Simulation summary

r2SCAN meta-GGA gives AgSrAs in Immm, orthorhombic an E_f of -0.77 eV per atom.

PBE0 gives S on N's site next to S on N's site in BN in F-43m a metastable (+/2+) defect level above the top of the valence band of 5.63 eV and a metastable (0/+) defect level above the top of the valence band of 5.43 eV.

r²SCAN + spin-orbit coupling gives AlBa3Sb3 in Cmce, orthorhombic (remark: The undoped crystal's own electrons and holes change the coefficient by 10 μV/K or more up to 10¹⁸ per cm³ at 600 K and up to 10¹⁹ at 900 K, and the second set's often at heavier doping and lower temperature too. Those values hang on the gap, and on giving electrons and holes the same relaxation time. r2SCAN usually makes a gap too narrow. HSE06 gives these bands a gap of 0.80 eV) a Seebeck coefficient Sa of the undoped material at 300 K of -522 μV K⁻¹, a Seebeck coefficient Sa of the undoped material at 600 K of -230 μV K⁻¹, a Seebeck coefficient Sa of the undoped material at 900 K of -152 μV K⁻¹ and a Seebeck coefficient Sb of the undoped material at 600 K of 50 μV K⁻¹.

HSE06 + spin-orbit coupling predicts that hole transport in SnCdCu2Te3Se in Cm, monoclinic has an absolute Seebeck coefficient S(T = 900 K) at doping level N = 1e+18 cm⁻³ of -16 μV K⁻¹, an absolute Seebeck coefficient S(T = 900 K) at doping level N = 1e+19 cm⁻³ of 360 μV K⁻¹, an absolute Seebeck coefficient S(T = 900 K) at doping level N = 1e+20 cm⁻³ of 227 μV K⁻¹ and an absolute Seebeck coefficient S(T = 900 K) at doping level N = 1e+21 cm⁻³ of 96 μV K⁻¹.

SCAN+rVV10 predicts that Zr3SiO in Cmcm has a density of electronic states g(E) within roughly 0.2 eV on either side of the Fermi level of 0.324 states/eV per atom.

r2SCAN meta-GGA gives IrSiSe in P21/c, monoclinic (calculated at 600 K) a frequency at 50% cumulative lattice thermal conductivity of 66 1/cm and a frequency at 90% cumulative lattice thermal conductivity of 121 1/cm.

r²SCAN+rVV10 gives Ba5Sb2Te in Pnma, orthorhombic a maximum local magnetic moment of 0.15 μ_B, a Js of 0.00 T and a FM stabilisation energy against the most favourable competing order of -4.2 meV per magnetic atom.

r2SCAN meta-GGA predicts that GaNiPt2 in I4/mmm, tetragonal has a G of 76.4 GPa, a Young's modulus E of 205 GPa, a Poisson's ratio (μ) of 0.34, a volumetric mass density of 15.6 g/cc, a K of 217 GPa and a Ranganathan–Ostoja-Starzewski anisotropy index of 0.52.